DFT results

the cesium thallium nickel iodide CsTlNiI4 [P21/m] was studied in r²SCAN+U+rVV10, where its zz component of the Ni electric-field-gradient tensor in its principal axis system equals 4.15 ×10²¹ V/m², its (V_xx − V_yy)/V_zz at the Ni site equals 0.42, its Ni quadrupolar coupling magnitude equals 16.3 MHz and its highest pure quadrupole resonance frequency of nickel equals 8.36 MHz.

Within DFT (r2SCAN), intermetallic CaLaY2 [R-3m] is found to have a zz component of the Ca electric-field-gradient tensor in its principal axis system of -1.96 ×10²¹ V/m², a (V_xx − V_yy)/V_zz at the Ca site of 0.00, a Ca quadrupolar coupling magnitude of 1.93 MHz, a highest pure quadrupole resonance frequency of calcium of 0.415 MHz and a zz component of the Y electric-field-gradient tensor in its principal axis system of 1.90 ×10²¹ V/m².